Calculated properties

Formula, Space group, Case, Theory, Remark, net magnetization [μ_B/atom]
rhombohedral MnPt₃Sb₈(0001) slab, #148, 3.7 Å thick, DFT-HSE06, not the ground state, 0.24
Ba2CeAlS5, Cmc21, -, r2SCAN+rVV10, -, 0.00
hexagonal CuBe₄AlO₆, #194, -, r2SCAN+U, -, 0.00
rhombohedral Sb₂TeS₂, #160, -, r2SCAN+rVV10, -, 0.00
hexagonal MnCuGa, #194, -, WC, -, 1.02
orthorhombic CsAgNpSe₃, #63, -, r2SCAN+rVV10, -, 0.50
rhombohedral Cs₂AlTe₃O₁₂, #166, -, DFT-r2SCAN, -, 0.06
hexagonal InW₃O₉, #183, -, DFT-r2SCAN, -, 0.00
orthorhombic Cd₃Se₂S, #36, -, r2SCAN+rVV10, -, 0.00
VAuAl, P63/mmc, -, r2SCAN+rVV10, not the ground state, 0.88
rhombohedral HoH₂I, #166, -, r2SCAN+rVV10, 4f moments left out, 0.00
half-Heusler LiInSn, #216, -, r2SCAN+rVV10, -, 0.00
K2NiTe2, Immm, -, r2SCAN+rVV10, -, 0.00
monoclinic Zn₂InBi₅, #8, -, r2SCAN+rVV10, -, 0.00
MnSeTe, -, sheet, rVV10, -, 0.95
trigonal BaRhSO₆, #149, shear strain of +0.75% between the [0001] and [112̄0] directions, AM05, -, 0.00
ZnVO3, Cmcm, -, r2SCAN+U, -, 0.20
rhombohedral Zr₅C₃As₂, #166, -, DFT-r2SCAN, -, 0.00
tetragonal VO₂(100) slab, #87, 5.0 Å thick, DFT (LDA), -, 0.33
tetragonal NaLiLa₆Co₄Zn₂B₄, #99, -, r2SCAN+rVV10, -, 0.06
cubic Mg₃Co₂, #213, -, DFT-r2SCAN, -, 0.62
rhombohedral Ni₄Ga₃Si, #146, -, DFT-r2SCAN, -, 0.00
hexagonal V₅Ge₃, #193, uniaxial [11̄00] strain of -1%, DFT-PBEsol, -, 0.11
monoclinic SrCa₂VCl₈, #10, -, r2SCAN+U+rVV10, -, 0.00